Calculated properties

According to r²SCAN, MgIn$_2$GeN$_4$ (I$\bar{4}$2m, tetragonal) has a F$_{vib}$(50 K) of 72 meV per atom, a F$_{vib}$(100 K) of 70 meV per atom, a F$_{vib}$(200 K) of 62 meV per atom, a F$_{vib}$(298 K) of 46 meV per atom, a F$_{vib}$(600 K) of -36 meV per atom and a F$_{vib}$(1000 K) of -199 meV per atom.

At the r²SCAN level, ScTi$_2$W$_2$MoC$_6$ (P6$_3$/mmc, hexagonal) shows an E$_{form}$ of -0.6 eV per atom.

According to HSE, the titanium tin oxide TiSn$_2$O$_6$ (P$\bar{3}$1m, trigonal) (P$\bar{3}$1m chemical order, 33% hetero-pairs) (remark: doubtful: it includes the strain energy of another functional's geometry) has an energy measured from that of the P$\bar{3}$1m ordering with an unlike-pair fraction of 67% of -72.33 meV per atom.

According to r²SCAN, Ge7Si9 (Pm) has a K/G of 1.35, a longitudinal sound velocity of 6.77 km/s, a shear wave velocity of 4.14 km/s, an average speed of sound of 4.57 km/s, a Debye temperature θ$_D$ of 491 K and a minimum phonon thermal conductivity of 1.1 W/m-K.